According to r2SCAN meta-GGA, the La-Pd-In-Al compound La2Pd3InAl4 (P-4m2, #115) has an imaginary dielectric function ε2 (interband only) at 3 eV of 7.4 and an imaginary dielectric function ε2 (interband only) at 5 eV of 8.1. According to r2SCAN meta-GGA, CuPtSe4 (copper platinum selenide) (P2/m, #10) has an imaginary dielectric function ε2 (interband only) at 3 eV of 15 and an imaginary dielectric function ε2 (interband only) at 5 eV of 5.3. At the r2SCAN meta-GGA level, the Sr-Ag-Zn-Ga compound Sr2Ag4Zn3Ga (P-4m2, #115) shows an imaginary dielectric function ε2 (interband only) at 0.5 eV of 110, an imaginary dielectric function ε2 (interband only) at 0.75 eV of 63, an imaginary dielectric function ε2 (interband only) at 1 eV of 42, an imaginary dielectric function ε2 (interband only) at 1.25 eV of 32, an imaginary dielectric function ε2 (interband only) at 1.5 eV of 24 and an imaginary dielectric function ε2 (interband only) at 2 eV of 11. At the r2SCAN meta-GGA level, Mo6AlSi (molybdenum aluminum silicide) (Pm-3, #200) shows an imaginary dielectric function ε2 (interband only) at 3 eV of 24 and an imaginary dielectric function ε2 (interband only) at 5 eV of 14. According to r2SCAN+rVV10, La4RhIrTe2 (lanthanum rhodium iridium telluride) (P2/m, #10) has an imaginary dielectric function ε2 (interband only) at 0.5 eV of 3.1, an imaginary dielectric function ε2 (interband only) at 0.75 eV of 5.0, an imaginary dielectric function ε2 (interband only) at 1 eV of 6.8, an imaginary dielectric function ε2 (interband only) at 1.25 eV of 6.6, an imaginary dielectric function ε2 (interband only) at 1.5 eV of 8.4 and an imaginary dielectric function ε2 (interband only) at 2 eV of 8.4. At the r2SCAN meta-GGA level, La2Ru2Ge2C (C2/m, #12) shows an imaginary dielectric function ε2 (interband only) at 3 eV of 14 and an imaginary dielectric function ε2 (interband only) at 5 eV of 8.3. According to r2SCAN meta-GGA, NiIrZn2 (P4/mmm) has an imaginary dielectric function ε2 (interband only) at 0.5 eV of 26, an imaginary dielectric function ε2 (interband only) at 0.75 eV of 26, an imaginary dielectric function ε2 (interband only) at 1 eV of 24, an imaginary dielectric function ε2 (interband only) at 1.25 eV of 24, an imaginary dielectric function ε2 (interband only) at 1.5 eV of 26 and an imaginary dielectric function ε2 (interband only) at 2 eV of 22. According to r2SCAN meta-GGA, the La-Ni-Ir compound LaNi4Ir (Cmmm, #65) has an imaginary dielectric function ε2 (interband only) at 3 eV of 14 and an imaginary dielectric function ε2 (interband only) at 5 eV of 7.3. At the r2SCAN meta-GGA level, VCuSb (vanadium copper antimonide) (I4/mmm, #139) shows an imaginary dielectric function ε2 (interband only) at 3 eV of 16 and an imaginary dielectric function ε2 (interband only) at 5 eV of 12. At the r2SCAN meta-GGA level, the Y-Co-Ga compound Y2Co2Ga (Immm, #71) shows an imaginary dielectric function ε2 (interband only) at 0.5 eV of 36, an imaginary dielectric function ε2 (interband only) at 0.75 eV of 25, an imaginary dielectric function ε2 (interband only) at 1 eV of 25, an imaginary dielectric function ε2 (interband only) at 1.25 eV of 28, an imaginary dielectric function ε2 (interband only) at 1.5 eV of 25 and an imaginary dielectric function ε2 (interband only) at 2 eV of 20. According to r2SCAN meta-GGA, the Sr-Ca-Rh-In compound SrCa2RhIn (P4/mmm, #123) has an imaginary dielectric function ε2 (interband only) at 0.5 eV of 41, an imaginary dielectric function ε2 (interband only) at 0.75 eV of 20, an imaginary dielectric function ε2 (interband only) at 1 eV of 15, an imaginary dielectric function ε2 (interband only) at 1.25 eV of 13, an imaginary dielectric function ε2 (interband only) at 1.5 eV of 12 and an imaginary dielectric function ε2 (interband only) at 2 eV of 10. According to r2SCAN meta-GGA, the Mg-Pd-Bi compound MgPd14Bi (P4/mmm, #123) has an imaginary dielectric function ε2 (interband only) at 0.5 eV of 116, an imaginary dielectric function ε2 (interband only) at 0.75 eV of 70, an imaginary dielectric function ε2 (interband only) at 1 eV of 52, an imaginary dielectric function ε2 (interband only) at 1.25 eV of 37, an imaginary dielectric function ε2 (interband only) at 1.5 eV of 28 and an imaginary dielectric function ε2 (interband only) at 2 eV of 19. According to r2SCAN meta-GGA, SrVCoAs2 (strontium vanadium cobalt arsenide) (I-4m2, #119) has an imaginary dielectric function ε2 (interband only) at 0.5 eV of 11, an imaginary dielectric function ε2 (interband only) at 0.75 eV of 5.3, an imaginary dielectric function ε2 (interband only) at 1 eV of 10, an imaginary dielectric function ε2 (interband only) at 1.25 eV of 12, an imaginary dielectric function ε2 (interband only) at 1.5 eV of 12 and an imaginary dielectric function ε2 (interband only) at 2 eV of 9.9. At the r2SCAN meta-GGA level, SrRh6Se8 (R-3) shows an imaginary dielectric function ε2 (interband only) at 3 eV of 9.3 and an imaginary dielectric function ε2 (interband only) at 5 eV of 5.1. At the r2SCAN meta-GGA level, YZr3N4 (Cmmm) shows an imaginary dielectric function ε2 (interband only) at 3 eV of 1.3 and an imaginary dielectric function ε2 (interband only) at 5 eV of 5.0. At the r2SCAN meta-GGA level, La3Ir2Ge4 (C2/m) shows an imaginary dielectric function ε2 (interband only) at 3 eV of 14 and an imaginary dielectric function ε2 (interband only) at 5 eV of 10.